| compound | space group | theory | result |
|---|---|---|---|
| In3 Pt2 Zr3 | P-62m | r2SCAN | imaginary dielectric function ε2 (interband only) at 0.5 eV 51; imaginary dielectric function ε2 (interband only) at 0.75 eV 40; imaginary dielectric function ε2 (interband only) at 1 eV 37; imaginary dielectric function ε2 (interband only) at 1.25 eV 43; imaginary dielectric function ε2 (interband only) at 1.5 eV 34; imaginary dielectric function ε2 (interband only) at 2 eV 23 |
| ScZnGaSi | Pmmm | r2SCAN | imaginary dielectric function ε2 (interband only) at 3 eV 15; imaginary dielectric function ε2 (interband only) at 5 eV 11 |
| Mg4 Sc1 Y1 Zn2 | P-4m2 | r2SCAN | imaginary dielectric function ε2 (interband only) at 0.5 eV 9.6; imaginary dielectric function ε2 (interband only) at 0.75 eV 15; imaginary dielectric function ε2 (interband only) at 1 eV 28; imaginary dielectric function ε2 (interband only) at 1.25 eV 31; imaginary dielectric function ε2 (interband only) at 1.5 eV 24; imaginary dielectric function ε2 (interband only) at 2 eV 18 |
| Ag1 Au4 Ca2 Zn3 | P-4m2 | r2SCAN | imaginary dielectric function ε2 (interband only) at 3 eV 4.1; imaginary dielectric function ε2 (interband only) at 5 eV 5.4 |
| hexagonal zirconium monophosphide | P6_3/mmc | r2SCAN | imaginary dielectric function ε2 (interband only) at 3 eV 9.9; imaginary dielectric function ε2 (interband only) at 5 eV 9.4 |
| La2Pt3Ga | Fmmm | r2SCAN | imaginary dielectric function ε2 (interband only) at 3 eV 14; imaginary dielectric function ε2 (interband only) at 5 eV 7.4 |
| Au5 In1 K3 | Imma | r2SCAN | imaginary dielectric function ε2 (interband only) at 3 eV 7.1; imaginary dielectric function ε2 (interband only) at 5 eV 3.3 |
| As1 Hf1 Te1 | Immm | r2SCAN | imaginary dielectric function ε2 (interband only) at 0.5 eV 23; imaginary dielectric function ε2 (interband only) at 0.75 eV 22; imaginary dielectric function ε2 (interband only) at 1 eV 26; imaginary dielectric function ε2 (interband only) at 1.25 eV 40; imaginary dielectric function ε2 (interband only) at 1.5 eV 21; imaginary dielectric function ε2 (interband only) at 2 eV 10 |